| Formula | Symmetry | Case | Method | Remark | Result |
|---|---|---|---|---|---|
| HfNbMo4 | F-43m | - | DFT-r2SCAN | - | interband ε2 (3 eV) 26; interband ε2 (5 eV) 14 |
| CuGaSeS | Cc | - | DFT-r2SCAN | - | volume 20.1 Å³ per atom |
| LaCuTa2O7Cl | P4/mmm | - | DFT-r2SCAN | - | energy above hull 56 meV/atom; cohesive energy 6.52 eV/atom; density 6.73 g/cm³; formation energy with spin-orbit coupling -2.779 eV/atom |
| NF3 (trifluoramine) | R3m | (12-32) face | r2SCAN+rVV10 | - | surface energy 0.08 J/m² |
| NaCaBe2(BO3)2F | Cc | - | DFT-r2SCAN | - | bulk over shear modulus 1.41; longitudinal sound speed 7.53 km/s; transverse sound speed 4.55 km/s; mean sound speed 5.03 km/s; Debye temperature 693 K; minimum lattice thermal conductivity 2.0 W/(m K) |
| geversite (platinum diantimonide) | - | - | DFT-r2SCAN | - | field gradient Vzz (Sb) 5.97 ×10²¹ V/m²; field gradient's asymmetry (Sb) 0.00; quadrupole coupling size (Sb) 78.4 MHz; highest NQR line (Sb) 23.5 MHz |
| HfSn2S6 | P-31m | sheet, 1 layer | HSE06+D3 | - | cleavage energy 0.21 J/m² |
| Os3Si | Fm-3m | - | DFT-r2SCAN | - | computed band gap 0.00 eV |
| SrCaSn2O6 | Pmc21 | - | DFT-r2SCAN | - | electrons per atom (filled shells, Sn 5s) 0.6; band centre from the valence band top (filled shells, Sn 5s) -6.34 eV; electrons per atom (filled shells, Sn 5p) 0.9; band centre from the valence band top (filled shells, Sn 5p) -3.48 eV; electrons per atom (filled shells, O 2p) 5.2; band centre from the valence band top (filled shells, O 2p) -1.59 eV |
| Cs2HgSe2 | C2/m | lattice parameters set to Cs2HgPo2 values | DFT-PBEsol | - | mean distance to the nearest neighbour 2.852 Å; mean distance from the Se site to its first shell of neighbours 2.429 Å |
| LaPdBr | P-3m1 | - | DFT-HSE06 | - | computed least direct gap 1.10 eV; computed band gap with spin-orbit coupling 1.00 eV |
| Al2TeSCl2 | Cm | - | r2SCAN+rVV10 | - | electron density of states mass 0.96 m_e; effective density of conduction states at 300 K 2.4e+19 per cm³; distance to the next conduction band 1.06 eV; hole mass 0.53 m_e; hole density of states mass 2.6 m_e; effective density of valence states at 300 K 1e+20 per cm³ |
| Be2C | Fm-3m | - | DFT-r2SCAN | - | mean Bader basin volume (Be) 1.5 Å³; mean Bader basin volume (C) 17.1 Å³ |
| La4ScSb5 | I4/mmm | - | DFT-HSE06 | - | computed band gap with spin-orbit coupling 0.00 eV |
| CaIrBi2 | P4/nmm | - | r2SCAN+rVV10 | - | field gradient Vzz (Ca) -1.39 ×10²¹ V/m²; field gradient's asymmetry (Ca) 0.00; quadrupole coupling size (Ca) 1.37 MHz; highest NQR line (Ca) 0.293 MHz |
| Mg4HfGeO8 | F-43m | - | DFT-PBEsol | - | shear modulus (Hill average) 72.77 GPa; Young's modulus (Hill average) 188.8 GPa; elastic constant C11 230.3 GPa; elastic constant C12 117.3 GPa; elastic constant C44 86.23 GPa |
| La2AgPtO6 | C2/m | - | DFT-r2SCAN | - | nearest neighbours (Pt–O) 2.01 Å; nearest neighbours (Ag–O) 2.16 Å; nearest neighbours (La–O) 2.34 Å |
| PtPbS | Pca21 | - | DFT-r2SCAN | - | volume 20.6 Å³ per atom |
| Mg5Zr4 | I4/mmm | (101) surface, 7.6 Å film | DFT-HSE06 | - | computed band gap 0.00 eV |
| La3MnGaS7 | P63 | (11-20) surface, ending in La over LaS2 | DFT-r2SCAN | - | moment within spheres of topmost atoms (Mn) 4.20 μB |
| Sc2IrNi3 | R-3m | - | DFT (LDA) | - | volume 13.6 Å³ per atom |
| La2ReO5 | I4/m | calculated at 300 K | DFT-r2SCAN | - | median free path (heat carriers) 75 nm; median speed (heat carriers) 2.7 km/s; median lifetime (heat carriers) 23 ps |
| Li4SrP2 | R-3m | O_P | r2SCAN with HSE06 band edges | - | transition level above valence band (+1/0) 1.62 eV; transition level below conduction band (+1/0) 0.03 eV |
| Zr3InN | Pm-3m | - | DFT-PBEsol | - | reflectance at 589 nm 51.35 %; refractive index at 589 nm 4.866; extinction coefficient at 589 nm 2.365; refractive index at 193 nm 1.778; extinction coefficient at 193 nm 2.280 |
| ilmenite-type zinc tin trioxide | R-3 | Sb_Sn | r2SCAN with HSE06 band edges | - | transition level above valence band (+1/0) 3.34 eV; transition level below conduction band (+1/0) 0.02 eV |
| Cs3Pu2ZrTe6 | C2/m | - | DFT-HSE06 | - | computed least direct gap 0.60 eV |
| F-43m CuI(111)B on R-3m B(10-11), fit 2 | - | - | r2SCAN+rVV10 | - | shortest distance across 2.05 Å; interface dipole -0.233 eV |
| Zr2MnZn | P4/mmm | - | DFT-r2SCAN | - | interband ε2 (0.5 eV) 49; interband ε2 (0.75 eV) 60; interband ε2 (1 eV) 34; interband ε2 (1.25 eV) 26; interband ε2 (1.5 eV) 23; interband ε2 (2 eV) 18 |
| Rb2FePu3O12 | C2/m | - | r2SCAN+U | - | magnetisation 0.38 T |
| orthorhombic praseodymium scandium oxide | - | - | B3LYP | - | formation energy -3.79 eV per atom |
| D022 NbGa3 | - | positive charge carriers (holes) | r2SCAN+SOC | The undoped crystal's own electrons and holes change the coefficient by 10 μV/K or more up to 10²¹ per cm³ at 300 K, up to 10²¹ at 600 K and up to 10²¹ at 900 K, and the second set's often at heavier doping and lower temperature too. Those values, of which some even have their sign reversed, hang on the overlap, and on giving electrons and holes the same relaxation time. HSE06 gives these bands no gap | highest power factor over relaxation time (300 K) 1.9 ×10¹⁰ W/(m K² s); highest power factor over relaxation time (600 K) 5.3 ×10¹⁰ W/(m K² s); highest power factor over relaxation time (900 K) 8.4 ×10¹⁰ W/(m K² s) |
| arsenic-selenium-sulfur glass (37 at.% As, 24 at.% Se and 39 at.% S) | - | - | r2SCAN+rVV10 | a learned potential made the glass; its conductivities tend to be high | Cahill-Pohl minimum thermal conductivity at 300 K 0.29 W/(m K); Cahill-Pohl minimum thermal conductivity at high temperature 0.30 W/(m K); longitudinal speed of sound 2.37 km/s; transverse speed of sound 1.26 km/s |